First-principles data

Q: What does DFT (r2SCAN) give for hafnon (HfO<sub>4</sub>Si)?
A: The thermal pressure coefficient along the a axis at 300 K is 1.7 MPa/K, the thermal pressure coefficient along the b axis at 300 K is 1.7 MPa/K and the thermal pressure coefficient along the c axis at 300 K is 2.7 MPa/K.